First-principles data

InTaFe2 (Fm-3m); r2SCAN meta-GGA; R at λ = 450 nm: 47 %; R at λ = 550 nm: 46 %; R at λ = 633 nm: 51 %; R at λ = 650 nm: 52 %
GaLa (Pm-3m); r2SCAN meta-GGA; R at λ = 450 nm: 62 %; R at λ = 550 nm: 65 %; R at λ = 633 nm: 58 %; R at λ = 650 nm: 59 %
Cu2PdMg (P4/mmm); r2SCAN meta-GGA; R at λ = 450 nm: 56 %; R at λ = 550 nm: 63 %; R at λ = 633 nm: 72 %; R at λ = 650 nm: 73 %
TiCu4Zn3 (P4/mmm); r2SCAN meta-GGA; R at λ = 450 nm: 54 %; R at λ = 550 nm: 51 %; R at λ = 633 nm: 51 %; R at λ = 650 nm: 51 %
Mg4Ag2Au3 (C2/m); r2SCAN meta-GGA; R at λ = 450 nm: 74 %; R at λ = 550 nm: 71 %; R at λ = 633 nm: 75 %; R at λ = 650 nm: 77 %
Zn2AgIr (P4/mmm); r2SCAN meta-GGA; R at λ = 450 nm: 46 %; R at λ = 550 nm: 52 %; R at λ = 633 nm: 54 %; R at λ = 650 nm: 55 %
Ru2NdSi2 (I4/mmm); r2SCAN meta-GGA; R at λ = 450 nm: 37 %; R at λ = 550 nm: 48 %; R at λ = 633 nm: 48 %; R at λ = 650 nm: 47 %
FePt2 (Immm); r2SCAN meta-GGA; R at λ = 450 nm: 64 %; R at λ = 550 nm: 63 %; R at λ = 633 nm: 64 %; R at λ = 650 nm: 65 %
Ag3IrMg4 (P4/mmm); r2SCAN meta-GGA; R at λ = 450 nm: 67 %; R at λ = 550 nm: 67 %; R at λ = 633 nm: 71 %; R at λ = 650 nm: 72 %
Au3Ca2Si (Pmm2); r2SCAN meta-GGA; R at λ = 450 nm: 48 %; R at λ = 550 nm: 47 %; R at λ = 633 nm: 52 %; R at λ = 650 nm: 53 %
Pd2YSi (Pnma); r2SCAN meta-GGA; R at λ = 450 nm: 45 %; R at λ = 550 nm: 53 %; R at λ = 633 nm: 54 %; R at λ = 650 nm: 54 %
Sr3Pt3Zn (Cmcm); r2SCAN meta-GGA; R at λ = 450 nm: 39 %; R at λ = 550 nm: 42 %; R at λ = 633 nm: 45 %; R at λ = 650 nm: 46 %
AlV4MgC2 (P-6m2); r2SCAN meta-GGA; R at λ = 450 nm: 46 %; R at λ = 550 nm: 50 %; R at λ = 633 nm: 48 %; R at λ = 650 nm: 48 %
ScHf3Co2 (Pmc21); r2SCAN meta-GGA; R at λ = 450 nm: 50 %; R at λ = 550 nm: 49 %; R at λ = 633 nm: 52 %; R at λ = 650 nm: 52 %
Ni4Zr2ScGe4 (Immm); r2SCAN meta-GGA; R at λ = 450 nm: 49 %; R at λ = 550 nm: 48 %; R at λ = 633 nm: 49 %; R at λ = 650 nm: 50 %
Sc8CO4N3 (R-3m); r2SCAN meta-GGA; R at λ = 450 nm: 15 %; R at λ = 550 nm: 4 %; R at λ = 633 nm: 54 %; R at λ = 650 nm: 59 %
BiZn3Ba3 (P6_3/m); r2SCAN meta-GGA; R at λ = 450 nm: 50 %; R at λ = 550 nm: 44 %; R at λ = 633 nm: 44 %; R at λ = 650 nm: 45 %
Pd3BaSb2 (C2/m); r2SCAN meta-GGA; R at λ = 450 nm: 38 %; R at λ = 550 nm: 40 %; R at λ = 633 nm: 45 %; R at λ = 650 nm: 48 %
SnIn4CuS8 (R3m); r2SCAN meta-GGA; R at λ = 450 nm: 27 %; R at λ = 550 nm: 24 %; R at λ = 633 nm: 23 %; R at λ = 650 nm: 23 %
VUC2 (Pnma); r2SCAN meta-GGA; R at λ = 450 nm: 47 %; R at λ = 550 nm: 46 %; R at λ = 633 nm: 48 %; R at λ = 650 nm: 49 %
IrLa (P6_3/mmc); r2SCAN meta-GGA; R at λ = 450 nm: 46 %; R at λ = 550 nm: 47 %; R at λ = 633 nm: 43 %; R at λ = 650 nm: 42 %
Ag2Ga5 (R-3m); r2SCAN meta-GGA; R at λ = 450 nm: 85 %; R at λ = 550 nm: 87 %; R at λ = 633 nm: 85 %; R at λ = 650 nm: 86 %
Ag2Pd5Ti (I4/mmm); r2SCAN meta-GGA; R at λ = 450 nm: 65 %; R at λ = 550 nm: 69 %; R at λ = 633 nm: 68 %; R at λ = 650 nm: 66 %
AlHf4Si (I422); r2SCAN meta-GGA; R at λ = 450 nm: 48 %; R at λ = 550 nm: 46 %; R at λ = 633 nm: 47 %; R at λ = 650 nm: 47 %
IrRh2MnO8 (Cmmm); r2SCAN+U; R at λ = 450 nm: 30 %; R at λ = 550 nm: 27 %; R at λ = 633 nm: 30 %; R at λ = 650 nm: 30 %
Ru3V2Mg (P4/mmm); r2SCAN meta-GGA; R at λ = 450 nm: 65 %; R at λ = 550 nm: 64 %; R at λ = 633 nm: 65 %; R at λ = 650 nm: 65 %
SnPtCe (Pnma); r2SCAN meta-GGA; R at λ = 450 nm: 42 %; R at λ = 550 nm: 48 %; R at λ = 633 nm: 49 %; R at λ = 650 nm: 49 %
FeSc6As2 (P-62m); r2SCAN meta-GGA; R at λ = 450 nm: 35 %; R at λ = 550 nm: 44 %; R at λ = 633 nm: 46 %; R at λ = 650 nm: 47 %
Bi2Sn3Ba2 (C2/m); r2SCAN+rVV10; R at λ = 450 nm: 57 %; R at λ = 550 nm: 56 %; R at λ = 633 nm: 58 %; R at λ = 650 nm: 58 %
Ga4Ir3RhSr2 (P-4m2); r2SCAN meta-GGA; R at λ = 450 nm: 57 %; R at λ = 550 nm: 59 %; R at λ = 633 nm: 60 %; R at λ = 650 nm: 60 %
Al5MnY (P4/mmm); r2SCAN meta-GGA; R at λ = 450 nm: 56 %; R at λ = 550 nm: 54 %; R at λ = 633 nm: 57 %; R at λ = 650 nm: 58 %
Ni9Ge2Si (P4/mmm); r2SCAN meta-GGA; R at λ = 450 nm: 60 %; R at λ = 550 nm: 69 %; R at λ = 633 nm: 71 %; R at λ = 650 nm: 71 %